Simulation summary

Crystal; Symmetry; Method; Interband absorption onset energy [eV]; Solar absorptance of an opaque sample [%]; Daylight transmittance of a 10 nm film [%]; Width of the photon-energy range with hyperbolic dispersion [eV]; ⟨ε_2^inter⟩ (800–2500 nm)
BaTiSe3; Cmc21; r²SCAN+rVV10; 0.39; 67; 46; 0.00; 6.8